Ba₂SrRuSe₆ in I4/m, no. 87 by PBEsol+SOC (remark: another spin order may be lower) => magnetic moment 0.68 μB per formula unit
MgLa2VO6 in R-3 by DFT-r2SCAN => magnetic moment 1.0 μB per formula unit
AcCdInO₄ in C2/c, no. 15 by DFT-r2SCAN => magnetic moment 0.00 μB per formula unit
VSnSe4 in P2/m by PBE+D3(BJ) (remark: another spin order may be lower) => magnetic moment 0.79 μB per formula unit
TlCaF₃ in P4/nmm, no. 129 by DFT-HSE06 => magnetic moment 0.00 μB per formula unit
Zn₂V₄O₉ in P-1, no. 2 by r2SCAN+U => magnetic moment 6.0 μB per formula unit
ZrBe₂ in P6/mmm, no. 191 by DFT-PBE => magnetic moment 0.00 μB per formula unit
Hf2CrN3 in P-3m1 by PBE+rVV10L (remark: another spin order may be lower) => magnetic moment 1.91 μB per formula unit
Fe₅GaAl₄ in P4/mmm, no. 123 by DFT-r2SCAN => magnetic moment 0.00 μB per formula unit
MgZr₆I₁₂ in R-3, no. 148 by r2SCAN+D3 => magnetic moment 0.00 μB per formula unit
CuAu₂SbTe₄ in I-42m, no. 121 by r2SCAN+rVV10 => magnetic moment 0.00 μB per formula unit
Mn₂FeO₆ in Cmce, no. 64 by DFT (LDA) (remark: not the ground state) => magnetic moment 7.97 μB per formula unit
Fe₅Sn in P-3m1, no. 164 by DFT (LDA) => magnetic moment 11.67 μB per formula unit
Rh7Ir in Fm-3m by DFT-r2SCAN => magnetic moment 0.00 μB per formula unit
Ba₂GdZrO₆ in C2/m, no. 12 by DFT-r2SCAN => magnetic moment 6.0 μB per formula unit
MgMnPd₆ in I4mm, no. 107 by DFT-r2SCAN (remark: the magnetic order is undecided) => magnetic moment 5.29 μB per formula unit
Fe₁₀ZnAl₅ in I422, no. 97 by DFT-r2SCAN => magnetic moment 0.00 μB per formula unit
Eu2PtN2 in I4/mmm by DFT-r2SCAN => magnetic moment 12.0 μB per formula unit
BiIn₃Te₆ in R-3m, no. 166 by r2SCAN+rVV10 => magnetic moment 0.00 μB per formula unit
Rb3AcNp2O9 in P-3m1 by DFT-r2SCAN => magnetic moment 0.00 μB per formula unit
Sc₂MnRh₅B₂ in P4/mbm, no. 127 by DFT-PBE => magnetic moment 0.00 μB per formula unit
FePtNi₁₄ in Amm2, no. 38 by HISS (remark: another spin order may be lower) => magnetic moment 15.15 μB per formula unit
Ti₃MoAl₂ in Cmmm, no. 65 by DFT-r2SCAN => magnetic moment 0.00 μB per formula unit
LaMgBi in P4/nmm, no. 129 by r2SCAN+rVV10 => magnetic moment 0.00 μB per formula unit